DFT results

| Crystal | Symmetry | Case | Theory | Result |
|---|---|---|---|---|
| wurtzite AlN | P63mc | O on N's site next to Sc on Al's site | PBE0 | E(+/0) - E_VBM 5.19 eV; E(0/-) - E_VBM 5.53 eV |
| monoclinic B3PAsSb | Cm, No. 8 | - | GGA-PBEsol | hole effective mass m_h* harmonically averaged over directions 0.252 mₑ; G_Hill 118.9 GPa; aggregate Young's modulus Y (VRH) 276.0 GPa; polycrystalline Poisson's ratio ν (Hill average) 0.160; theoretical Vickers hardness (H_v, empirical model) 17.96 GPa |
| rhombohedral cesium silver bismuth chloride CsAg2BiCl6 | R3, No. 146 | - | r2SCAN shifted to the HSE06 gap+SOC | photon energy at which the direct absorption coefficient reaches 1 μm⁻¹ 2.98 eV; calculated optical absorption onset relative to E_g 0.03 eV; photon energy at which the direct absorption coefficient reaches 10 μm⁻¹ 3.75 eV; direct contribution to the absorption coefficient at 589 nm 0.00 per μm; ideal solar cell efficiency η (thickness L = 0.5 μm, direct absorption) 4.7 % |
| tetragonal lithium platinum phosphide Li3Pt2P | I41/amd, No. 141 | - | r2SCAN meta-GGA | average Li Bader charge 0.85 e; average Pt Bader charge -1.01 e; average P Bader charge -0.54 e |